WC gives As₂Ni₂Sr (space group I4/mmm) ((100) biaxial strain, ε = -1.5%) a density of states N(E) averaged over approximately EF ± 0.2 eV of 0.522 states/eV per atom. r2SCAN+rVV10 shifted to the HSE06 gap gives Rb2HfI5Br (space group I4mm) a refractive index in the long-wavelength limit of 2.05, an electronic dielectric constant of 4.19, an optical constant n at 589 nm of 2.17, a long-wavelength birefringence of 0.025, a birefringence at a wavelength of 589 nm of 0.032 and an Abbe number of 9.8. r²SCAN gives Au₅Pd₆Sb (space group Immm) a DOS at EF of 0.27 per eV per atom. GGA-PBEsol predicts that MoO₄Y (space group C2/c) has a ΔEf of -2.73 eV/atom. r2SCAN+rVV10 gives calcite CCaO₃(101̄7) surface (space group R3̄c) (remark: perhaps lowered by a distortion) a surface energy per unit area of 0.72 J/m2. In the lab, CCaO3 (R-3c) shows a surface energy of 0.23 J/m² (single crystal, solid-vapour). r²SCAN gives Au₆Sc₅Zr (space group Immm) a magnitude of ms(Zr) with SOC of 0.56 Bohr magnetons. r²SCAN gives Heusler GeMnRh₂ a minimum rhodium–germanium bond distance d_min of 2.61 Å and a minimum rhodium–manganese bond distance d_min of 2.61 Å. r2SCAN+U gives F₃LiV (space group R3c) a ΔEf of -3.05 eV/atom. r²SCAN predicts that WB4 (space group P63/mmc) (remark: metallic, and in good metals electrons carry most of the heat) has a Wiedemann–Franz estimate of κe at room temperature of 56 W/(m K), a ratio of bulk to shear moduli (K/G) of 1.33, a longitudinal acoustic velocity of 8.19 km s⁻¹, a shear-wave speed cs of 5.02 km s⁻¹, a vm of 5.54 km s⁻¹, a θ_Debye of 816 K and a minimum lattice thermal conductivity of 2.5 W/(m K). r2SCAN+rVV10 shifted to the HSE06 gap predicts that HgO₈PuTe₂ (space group C2/m) has an energy at which direct absorption first reaches 1 per micrometre of 3.15 eV, a theoretical absorption threshold measured from the band-gap energy of 0.25 eV, an energy at which direct absorption first reaches 10 per micrometre of 4.21 eV, an α_dir(589 nm) of 0.00 per μm and an ideal solar cell efficiency for a 0.5 μm thick absorber with direct absorption only of 2.0 %. GGA-PBEsol predicts that Sc3HfCu2 (space group P4mm) has a bulk modulus of 85 GPa. GGA-PBEsol gives SbSc₂Sn (space group Cmcm) a ΔEf of -0.83 eV/atom.